Computed values

hexagonal Na3P; DFT-PBEsol; cell volume 184.7 Å³; number of atoms in the cell 8
2H-CuAlO2; AM05; cell volume 79.58 Å³; number of atoms in the cell 8; volume per atom 9.948 Å³
rock-salt ScN; DFT-r2SCAN; conventional cell volume (Z = 4) 91.04 Å³; volume per atom 11.38 Å³
orthorhombic Mg3S2Se (space group No. 44); TM; unit cell volume 281.7 Å³; number of atoms in the cell 12; volume per atom 23.48 Å³
triclinic Rb2K2LiAgAs2 (space group No. 2); DFT-r2SCAN; unit-cell volume (8 atoms) 251.2 Å³
Tm2S3 (space group R-3); DFT-r2SCAN; cell volume V (hexagonal axes, Z = 6) 751.8 Å³
Ba7Ta6O21 (space group R-3m); r2SCAN+rVV10; cell volume (hexagonal axes, Z = 3) 1429 Å³
rhombohedral SrAl2ZrO6 (space group No. 155); DFT (LDA); unit-cell volume (hexagonal axes, Z = 3) 297.6 Å³